DFT results

Pnma NiSi (001)/I$\bar{4}$2m Zr$_{3}$GeO$_{8}$ (001) junction by r²SCAN+rVV10 -> d$_{min}$ (film–substrate) 1.64 Å, potential step due to the interface dipole 0.77 eV